Formula  Space group  Functional  Result
PdRuF5  P-1  r²SCAN  mean Bader charge (Pd) 1.16 e; mean Bader charge (Ru) 1.99 e; mean Bader charge (F) -0.63 e
Hf6AuSb2  P-62m  r²SCAN  mean Bader charge (Hf) 1.04 e; mean Bader charge (Au) -2.49 e; mean Bader charge (Sb) -1.87 e
Ra4LaIr3O12  C2/m, #12  r²SCAN  mean Bader charge (Ra) 1.66 e; mean Bader charge (La) 2.07 e; mean Bader charge (Ir) 1.74 e; mean Bader charge (O) -1.16 e
MgRu6Ga5  Immm, #71  r²SCAN  mean Bader charge (Mg) 1.61 e; mean Bader charge (Ru) -0.64 e; mean Bader charge (Ga) 0.45 e
La2In2Sn  C2/m, #12  r²SCAN  mean Bader charge (La) 1.34 e; mean Bader charge (In) -0.85 e; mean Bader charge (Sn) -0.97 e
Li6AuSn  R-3m, #166  r²SCAN  mean Bader charge (Li) 0.85 e; mean Bader charge (Au) -2.30 e; mean Bader charge (Sn) -2.79 e
RbPuVF6  Imma  r²SCAN+U  mean Bader charge (Rb) 0.92 e; mean Bader charge (Pu) 2.33 e; mean Bader charge (V) 1.61 e; mean Bader charge (F) -0.81 e
Ca3Pd2Sb3  Cmcm, #63  r²SCAN  mean Bader charge (Ca) 1.40 e; mean Bader charge (Pd) -0.88 e; mean Bader charge (Sb) -0.82 e
Bi3GaSe6  Cmc2_1, #36  r²SCAN+rVV10  mean Bader charge (Bi) 1.21 e; mean Bader charge (Ga) 1.07 e; mean Bader charge (Se) -0.78 e
K3Y2InSe6  C2/m  r²SCAN+rVV10  mean Bader charge (K) 0.79 e; mean Bader charge (Y) 1.98 e; mean Bader charge (In) 1.28 e; mean Bader charge (Se) -1.27 e
CaMn6Ge6  Immm, #71  r²SCAN  mean Bader charge (Ca) 1.33 e; mean Bader charge (Mn) 0.42 e; mean Bader charge (Ge) -0.64 e
Sr5Pd2Bi5  C2/m, #12  r²SCAN+rVV10  mean Bader charge (Sr) 1.38 e; mean Bader charge (Pd) -0.83 e; mean Bader charge (Bi) -1.05 e
CaPbSe2  P4/mmm, #123  r²SCAN+rVV10  mean Bader charge (Ca) 1.52 e; mean Bader charge (Pb) 0.93 e; mean Bader charge (Se) -1.22 e
Nb4C2SbAs  P-6m2, #187  r²SCAN  mean Bader charge (Nb) 1.42 e; mean Bader charge (C) -1.87 e; mean Bader charge (Sb) -0.80 e; mean Bader charge (As) -1.14 e
Sc6Ni2Sn  Immm, #71  r²SCAN  mean Bader charge (Sc) 1.15 e; mean Bader charge (Ni) -2.28 e; mean Bader charge (Sn) -2.32 e
AgCu2AsS4  I-42m  r²SCAN  mean Bader charge (Ag) 0.45 e; mean Bader charge (Cu) 0.57 e; mean Bader charge (As) 1.05 e; mean Bader charge (S) -0.66 e